First-principles data

PdMgSc (Cmcm, orthorhombic) by r²SCAN → formation energy relative to the convex hull 2 meV atom⁻¹, atomisation energy per atom 3.90 eV per atom, N(E$_{F}$) 0.68 per eV per atom, bare electronic specific heat coefficient γ 4.83 mJ/(mol K²), density ρ 5.13 g cm⁻³
Ni2IrTe4 (C2/m) by r²SCAN → formation energy relative to the convex hull 84 meV atom⁻¹, atomisation energy per atom 3.82 eV per atom, N(E$_{F}$) 0.52 per eV per atom, bare electronic specific heat coefficient γ 8.54 mJ/(mol K²), density ρ 9.23 g cm⁻³, heat of formation with spin-orbit effects included -0.164 eV per atom